Computed values

* rhombohedral InSe6Ti3 (R-3): r2SCAN+rVV10 σ_abs/V for a small spherical nanoparticle in water at λ = 400–700 nm 14 μm²/μm³, σ_abs/V for a small spherical nanoparticle in water at λ = 700–1350 nm 6.6 μm²/μm³
* zincblende MgTe: r2SCAN+rVV10 ΔE_f -1.03 eV/atom; vs experiment: MgTe (wurtzite, P63mc): formation enthalpy -209.2 kJ/mol, or -1.084 eV/atom (298 K)
* tetragonal Ir2MnV (P4/mmm): DFT (r2SCAN) (remark: metallic, and in good metals electrons carry most of the heat) ratio of bulk to shear moduli (K/G) 1.78, speed of longitudinal sound waves 5.29 km s⁻¹, shear wave velocity 3.00 km s⁻¹, v_m 3.33 km s⁻¹, Debye temperature T_D 416 K, κ_ph,min 1.1 W m-1 K-1
* monoclinic AgCs3Se (P2_1/m): r2SCAN+rVV10 shifted to the HSE06 gap n(0) 3.51, optical permittivity ε_opt 12.3, n at 589 nm 1.95, long-wavelength refractive-index anisotropy 2.218, birefringence Δn at 589 nm 1.428, photon energy at which the direct absorption coefficient reaches 1 μm⁻¹ 0.37 eV
* monoclinic H8N2Si2 (P2_1/c): DD-RSH-CAM calculated band gap E_g 6.00 eV
* monoclinic Br2Cl6K (C2/c): hybrid DFT (HSE06) calculated band gap E_g 0.00 eV
* tetragonal Mo2Ta3W (P4/mmm): DFT (r2SCAN) volume 16.7 Å³/atom
* CaPtSn4 (P21/m): DFT (r2SCAN) EFG V_zz (Ca) 1.35 ×10²¹ V/m², Ca-site field-gradient asymmetry parameter 0.24, magnitude of e²qQ/h at the Ca site 1.33 MHz, position of the highest-frequency peak in the calcium NQR spectrum 0.284 MHz
* trigonal CaF6MgZn (P-31c), valence-band holes: r2SCAN + spin-orbit coupling (remark: The holes are so heavy that they may hop rather than move in bands, which the calculation assumes) thermopower at 900 K for a doping level of 1e+18 cm⁻³ 898 μV/K, thermopower at 900 K for a doping level of 1e+19 cm⁻³ 700 μV/K, thermopower at 900 K for a doping level of 1e+20 cm⁻³ 501 μV/K, thermopower at 900 K for a doping level of 1e+21 cm⁻³ 301 μV/K
* tetragonal PbYb (P4/mmm): DFT (r2SCAN) energy of the highest-frequency phonon mode 14 meV
* orthorhombic Au4Cu8Ge (Pmm2): DFT (r2SCAN) 3d-projected local density of states at the Fermi level per eV per copper atom 0.11, 5d-projected local density of states at the Fermi level per eV per gold atom 0.087, 4s-projected local density of states at the Fermi level per eV per germanium atom 0.088, 4p-projected local density of states at the Fermi level per eV per germanium atom 0.61
* tetragonal OTeZr (P4/nmm), F_Te: hybrid DFT (HSE06) (remark: further charges may be stable) (+/0) CTL above the VBM 1.25 eV, (+/0) CTL below the CBM 0.04 eV
* Ti3InN (C2/m): DFT (r2SCAN) ΔE_f -0.95 eV/atom
* LaMg2Ni2 (C2/m), (100) surface, ending in half a plane of La over Mg: DFT (r2SCAN) isotropic surface stress f (tensile positive) 0.7 N/m
* cubic CuGaScTi (F-43m): DFT (r2SCAN) average QTAIM atomic volume of Sc 11.1 Å^3, average QTAIM atomic volume of Ti 12.9 Å^3, average QTAIM atomic volume of Cu 19.0 Å^3, average QTAIM atomic volume of Ga 23.0 Å^3
* hexagonal AsK2SbZn2 (P-6m2): r2SCAN+rVV10 volume 28.2 Å³/atom
* FeBe (Pm-3m), no spin: DFT (r2SCAN) calculated density 6.22 g/cm³, cohesive energy 3.96 eV/atom, D(E_F) 1.577 per eV per atom
* orthorhombic Fe4Ni3Si (Immm): DFT (r2SCAN) ΔE_f -0.16 eV/atom
* amorphous Ti-Si-Nb-O (cation ratio Ti:Si:Nb = 37:33:30): r2SCAN+rVV10 (remark: a learned potential made the glass) mass density (ρ) 3.462 g/cm³, Young's modulus (Y) 80.2 GPa, average coordination number of the cations 4.84, average bond length d_avg 1.830 angstrom, E_form -3.01 eV/atom
* D03 LaMg3: DFT (r2SCAN) modulus of rigidity 29.0 GPa, Young's modulus (Y) 69.6 GPa, Poisson coefficient 0.20, calculated density 3.33 g/cm³, hydrostatic bulk modulus 38.5 GPa, universal elastic anisotropy (A_U) 0.65
* monoclinic O7Rb6Si2 (P2_1/c): DFT (r2SCAN) one-dimensional r.m.s. amplitude of vibration of rubidium atoms at 298 K 0.129 angstrom, one-dimensional r.m.s. amplitude of vibration of silicon atoms at 298 K 0.091 angstrom, one-dimensional r.m.s. amplitude of vibration of oxygen atoms at 298 K 0.131 angstrom
* Bi2TeO6 (Aea2), +0.75% biaxial strain in the (001) plane: SevenNet-l3i5 (machine-learned potential) strain-induced change in total energy 1.028 meV atom⁻¹, average of the two in-plane principal stresses (tension taken as positive) 1.542 GPa
* tetragonal Ca2Cu4Mg (I4/mcm), Sc_Mg, 1 of 4 replaced: AM05 (remark: doubtful: it includes the strain energy of another functional's geometry) substitution energy -0.12 eV
* cubic Li15Pd4 (I-43d): DFT (r2SCAN) bulk modulus 30 GPa